Crystal, Symmetry, Functional, Density [g/cm³], Cohesive energy [eV/atom], States at Fermi level [per eV per atom]
Ca3Sb2As4, "C2/m, no. 12", r2SCAN+rVV10, 4.80, 3.53, 0.009